DFT results

compound & space group & method & heat capacity at constant pressure at 300 K by a learned potential [J/(mol K)] \\
\hline
Mg$_{2}$Ir$_{3}$Ge & P6$_{3}$/mmc, #194 & a learned potential, quasi-harmonic to first order, at constant pressure, on a structure that the potential relaxed and DFT didn't & 145.8 \\
ZrAgAl & F-43m, #216 & PET-OMAD, quasi-harmonic to first order, at constant pressure (on a structure that the potential relaxed and DFT didn't) & 70.8 \\